Q: What does GGA-PBEsol give for MoFeIrGe [R3m]?
A: The cell length a is 4.244 Å, the c is 10.40 Å, the mass density is 12.79 g/cc and the mean nearest-neighbor separation is 2.589 Å.

Task: estimate the r2SCAN meta-GGA result for Br in Cu at 650 K.
Answer: Gibbs free energy of grain boundary segregation -1.11 eV, segregation energy at the most favourable site -1.35 eV and change in crystal volume due to one solute atom 11.8 Å³

Q: What does r2SCAN+U give for ZnNiO<sub>2</sub> [R-3m] (T/K = 300)?
A: The median MFP of heat-carrying phonons is 34 nm, the median speed of heat-carrying phonons is 3.4 km/s and the κ-weighted median phonon relaxation time is 8.3 ps.

Q: What does r2SCAN meta-GGA give for Mg<sub>15</sub>Mn [P-6m2] (remark: metallic, and in good metals electrons carry most of the heat)?
A: The bulk-to-shear modulus ratio is 1.63, the longitudinal acoustic velocity is 6.12 km/s, the v<sub>t</sub> is 3.56 km/s, the average acoustic velocity is 3.95 km/s, the Debye temperature T<sub>D</sub> is 419 K and the minimum phonon thermal conductivity is 0.94 W/m-K.